{"compound": "ordered Zr0.25Ti0.75N", "space_group": "R-3m", "method": "linear response in r²SCAN", "electron-phonon coupling constant λ (r2SCAN)": 0.78}
{"compound": "Hf3Be4C5", "space_group": "R-3m", "method": "linear response in r²SCAN", "electron-phonon coupling constant λ (r2SCAN)": 0.20}
{"compound": "ThNiAl", "space_group": "P-62m", "method": "linear response in r²SCAN", "electron-phonon coupling constant λ (r2SCAN)": 0.36}
{"compound": "Ti6C5", "space_group": "C2/m", "method": "linear response in r²SCAN", "electron-phonon coupling constant λ (r2SCAN)": 0.23}